Computed values

O3Pb2 [P2_1/c, #14], uniaxially strained by +3% along [100] / DFT-r2SCAN / longest distance from Pb to its first shell of neighbours: 3.105 Å / mean transverse strain: -0.754 %